Simulation summary

We ran r²SCAN on Ba$_{2}$Hf$_{7}$O$_{16}$ [R$\bar{3}$] and found that its electron effective mass is 1.60 electron masses.
When an YPd$_{4}$Ga$_{3}$(10$\bar{1}$6) slab [P6$_{3}$/mmc] is calculated with r²SCAN, the work function is 4.2 eV.